Calculated properties

crystal & space group & theory & remark & result \\
\hline
Ir2 Mo3 Ni2 W1 & Fmm2 & MACE-MPA-0 (machine-learned potential) & - & cell volume (32 atoms) 451.2 Å³ \\
Fe1 N4 Ru1 & P2$_{1}$2$_{1}$2 & HSEsol & - & cell volume 95.81 Å³; number of formula units Z 2 \\
C3 Ge2 Si5 & R3m & GFN1-xTB (tight binding) & - & cell volume (hexagonal axes) 493.1 Å³; number of atoms in the cell 30 \\
Mg2 Si3 & Pnnm & PBEsol & - & cell volume (10 atoms) 189.1 Å³ \\
In5 Pt1 Y3 & P-62m & PBEsol & - & cell volume (9 atoms) 209.8 Å³ \\
epsilon-elemental iron & - & PBE & not the ground state; doubtful & cell volume (2 atoms) 20.34 Å³ \\
Ba1 Hf1 O6 Sr1 Zr1 & F-43m & SevenNet-l3i5 (machine-learned potential) & - & cell volume (40 atoms) 592.5 Å³ \\
O6 Pb2 Ru1 Ta1 & P4/mmm & PBEsol & - & cell volume 127.5 Å³; number of atoms in the cell 10; volume per atom 12.75 Å³ \\
As2 Ba1 Mg1 Sr1 & Cmc2$_{1}$ & PET-OMAD-S (machine-learned potential) & - & cell volume 596.3 Å³; number of atoms in the cell 20; volume per atom 29.82 Å³ \\
Ir4 Pt1 Ti1 & F-43m & PBEsol & - & cell volume 370.7 Å³; number of atoms in the cell 24 \\
Hf2 Li1 Os3 Si3 & Amm2 & PBEsol & - & cell volume (Z = 2) 263.9 Å³ \\
Ni3Sn7 & Im-3m & r2SCAN & - & cell volume (40 atoms) 815.6 Å³ \\